YCoO₃ (#62) / r2SCAN+U / gravimetric heat capacity at constant volume (298 K): 0.473 kJ/(kg K)
orthorhombic SrZrO₃ (#62) / DFT-r2SCAN / computed band gap: 4.29 eV
Ca₂AgZn₃ (#69) / DFT-r2SCAN / interband ε_2 at 0.5 eV: 70 / interband ε_2 at 0.75 eV: 22 / interband ε_2 at 1 eV: 18 / interband ε_2 at 1.25 eV: 20 / interband ε_2 at 1.5 eV: 16 / interband ε_2 at 2 eV: 6.6
CsPt2B2 (C2/m) / DFT-r2SCAN / interband ε_2 at 0.5 eV: 0.00 / interband ε_2 at 0.75 eV: 0.01 / interband ε_2 at 1 eV: 0.14 / interband ε_2 at 1.25 eV: 0.14 / interband ε_2 at 1.5 eV: 0.13 / interband ε_2 at 2 eV: 0.73
Cu3Si2 (R-3m), +2.25% shear strain between [0001] and [1-100] / PET-OMAD-S (machine-learned potential) / lowest optical phonon frequency at Γ (imaginary shown as negative): 84.55 cm^-1
Ti3CBi (Pm-3m) / OFR2 / crystal density: 7.43 g/cm³ / DOS at E_F: 1.07 per eV per atom
FeCo₇ (#65) / DFT-r2SCAN / second-order elastic constant C11: 383 GPa / second-order elastic constant C12: 74.8 GPa / second-order elastic constant C13: 177 GPa / second-order elastic constant C22: 380 GPa / second-order elastic constant C23: 169 GPa / second-order elastic constant C33: 264 GPa
SrMg4Au (Pmma), (100) surface, ending in SrMgAu over Mg / DFT-r2SCAN / electron work function: 3.08 eV
Sr4PdPt (P4/mmm) / DFT-r2SCAN / electric field gradient V_zz at Sr: 0.44 ×10²¹ V/m² / Sr quadrupolar asymmetry parameter η_Q: 0.87 / unsigned quadrupole coupling constant (QCC) of Sr: 3.25 MHz / highest-frequency Sr NQR line: 0.508 MHz / electric field gradient V_zz at Pd: 0.32 ×10²¹ V/m² / Pd quadrupolar asymmetry parameter η_Q: 0.00
Sc₂TeO₆ (#150) / DFT-r2SCAN / static dielectric constant ε_0: 14.6
Pd₂CuSn (#123), neutral palladium-site vacancy (V_{Pd}) (next to 4 Cu, 4 Pd and 4 Sn), cell size N_atoms = 32 / DFT-r2SCAN / electronic DOS in a window of about ±0.4 eV centered on the Fermi energy: 0.450 states/eV per atom
ordered SrSn₀.₅Ge₁.₅ (#62) / DFT-r2SCAN / electric field gradient V_zz at Sn: -2.75 ×10²¹ V/m² / Sn quadrupolar asymmetry parameter η_Q: 0.91
LaTaS4 (I41/amd) / r2SCAN+rVV10 / ⟨q_Bader⟩(La): 1.98 e / ⟨q_Bader⟩(Ta): 2.11 e / ⟨q_Bader⟩(S): -1.02 e
Sc3MgGa (Cmcm) / DFT-r2SCAN / ⟨q_Bader⟩(Mg): 0.33 e / ⟨q_Bader⟩(Ga): -2.87 e
ordered Hf₀.₇₅Ti₀.₂₅V₂ (#8) / DFT-r2SCAN / modulus of elasticity in shear: 16 GPa / elastic modulus (E): 45 GPa
(011) Sb₂F₇ surface (#11), terminated by 2 F, with F beneath, from the bulk band edges / DFT-HSE06 / surface EA: 3.84 eV